Computed values

Crystal & Functional & Mean sound velocity (Debye average) [km/s] & Highest acoustic velocity v$_{max}$ over all propagation directions [km/s] & Speed of the slowest acoustic mode in its slowest direction [km/s] & Polycrystalline acoustic impedance [MRayl] & Amorphous limit of the lattice thermal conductivity at 300 K from the Cahill model [W/(m·K)] \\
\hline
hexagonal CsCdBr$_3$ & r2SCAN+rVV10 & 1.13 & 2.82 & 0.58 & 11.0 & 0.24 \\